DFT results

crystal, symmetry, system, functional, remark, result
orthorhombic intermetallic Ba3Al2Sn2, "Immm, orthorhombic", "V(Al) (q = 0) center, in the aluminum-rich limit", r2SCAN meta-GGA, -, formation energy before relaxation 1.62 eV
rock-salt CrN, Fm-3m, "neutral N vacancy, N-rich", r2SCAN meta-GGA, -, formation energy before relaxation 2.36 eV
AgMg2AlTe4, I-42m, "neutral Mg vacancy, Mg-rich", r²SCAN+rVV10, -, formation energy before relaxation 4.09 eV; change in net magnetisation 2 Bohr magnetons
CuBSeS, Cc, "neutral Se vacancy, Se-rich", r2SCAN meta-GGA, ends as Cu on Se's site beside a vacancy of Cu, formation energy before relaxation 4.21 eV; change in net magnetisation 0.0 Bohr magnetons
BaMnAsF, P4/nmm, "neutral As vacancy, As-rich", r2SCAN meta-GGA, -, formation energy before relaxation 4.09 eV; change in net magnetisation 1 Bohr magnetons
tetragonal strontium iron arsenide (SrFe2As2), "I4/mmm, tetragonal", "V(Sr) (q = 0) center, in the strontium-rich limit", r2SCAN meta-GGA, -, formation energy before relaxation 3.36 eV; change in net magnetisation 0.0 Bohr magnetons
orthorhombic magnesium tantalum oxide (Mg3Ta2O8), "Cmce, orthorhombic", "V(Ta) (q = 0) center, in the tantalum-rich limit", r2SCAN meta-GGA, -, formation energy before relaxation 18.40 eV; change in net magnetisation 1 Bohr magnetons
vulcanite CuTe, Pmmn, "neutral Te vacancy, Te-rich", r²SCAN+rVV10, -, formation energy before relaxation 1.85 eV; change in net magnetisation 0.0 Bohr magnetons
orthorhombic intermetallic Zr3Mn2Ga6, "Pmmn, orthorhombic", "V(Ga) (q = 0) center, Wyckoff 4f, x = 0.01, y = 0.25, z = 0.55, gallium-rich growth conditions", r2SCAN meta-GGA, -, formation energy before relaxation 1.83 eV; change in net magnetisation 0.0 Bohr magnetons
YTaN2, Pnma, "neutral N vacancy, site 4c at 0.24 0.25 0.5, N-rich", r2SCAN meta-GGA, -, formation energy before relaxation 3.79 eV; change in net magnetisation 0.0 Bohr magnetons
M'-LuTaO4, -, "V(Lu) (q = 0) center, in the lutetium-rich limit", r2SCAN meta-GGA, -, formation energy before relaxation 16.85 eV; change in net magnetisation 1 Bohr magnetons
monoclinic TeO2, "C2/c, monoclinic", "V(O) (q = 0) center, in the oxygen-rich limit", r²SCAN+rVV10, -, formation energy before relaxation 3.52 eV; change in net magnetisation 0.0 Bohr magnetons
orthorhombic copper tin telluride (Cu2SnTe3), "Imm2, orthorhombic", "V(Te) (q = 0) center, Te-rich growth, Wyckoff site 2b at x = 0, y = 0.5, z = 0.22", r²SCAN+rVV10, -, formation energy before relaxation 2.56 eV; change in net magnetisation 0.0 Bohr magnetons
CdGaAsS, R3m, "neutral Ga vacancy, Ga-rich", r2SCAN meta-GGA, -, formation energy before relaxation 4.35 eV; change in net magnetisation 1 Bohr magnetons
rhombohedral Zn4TeSe3, "R3m, rhombohedral", "V(Se) (q = 0) center, Wyckoff 3a, (x, y, z) = (0, 0, 0.06), Se-rich chemical potentials", r²SCAN+rVV10, -, formation energy before relaxation 4.66 eV; change in net magnetisation 0.0 Bohr magnetons
hexagonal lanthanum copper tin sulfide (La3CuSnS7), "P63, hexagonal", "V(La) (q = 0) center, in the lanthanum-rich limit", r2SCAN meta-GGA, -, formation energy before relaxation 10.05 eV
cubic zirconium ruthenium carbide (ZrRu3C), "Pm-3m, cubic", "V(Zr) (q = 0) center, in the zirconium-rich limit", r2SCAN meta-GGA, -, formation energy before relaxation 5.48 eV; change in net magnetisation 0.0 Bohr magnetons
layered perovskite Sr2RuO4, I4/mmm, "neutral Ru vacancy, Ru-rich", r2SCAN meta-GGA, -, formation energy before relaxation 5.33 eV; change in net magnetisation 2 Bohr magnetons
Sr7Zr(BO3)6, R-3, "neutral Sr vacancy, site 18f at 0.04 0.46 0.32, Sr-rich", r2SCAN meta-GGA, -, formation energy before relaxation 10.87 eV; change in net magnetisation 2 Bohr magnetons
LaNiIn, P-62m, "neutral La vacancy, La-rich", r2SCAN meta-GGA, -, formation energy before relaxation 3.69 eV; change in net magnetisation 0.0 Bohr magnetons
zincblende AlAs, "F-43m, cubic", "V(Al) (q = 0) center, in the aluminum-rich limit", r2SCAN meta-GGA, -, formation energy before relaxation 4.70 eV; change in net magnetisation 3 Bohr magnetons
orthorhombic barium silver tin sulfide (BaAg2SnS4), "I222, orthorhombic", "V(Ba) (q = 0) center, in the barium-rich limit", r2SCAN meta-GGA, -, formation energy before relaxation 5.89 eV; change in net magnetisation 0.0 Bohr magnetons
Nb3Cr3N, Fd-3m, "neutral Cr vacancy, site 32e at 0.2 0.2 0.2, Cr-rich", r2SCAN meta-GGA, -, formation energy before relaxation 2.61 eV; change in net magnetisation -0.3 Bohr magnetons
orthorhombic scandium nickel silicide (Sc3Ni2Si3), "Cmcm, orthorhombic", "V(Si) (q = 0) center, Wyckoff position 8f (0, 0.12, 0.04), in the Si-rich limit", r2SCAN meta-GGA, -, formation energy before relaxation 3.08 eV; change in net magnetisation 0.0 Bohr magnetons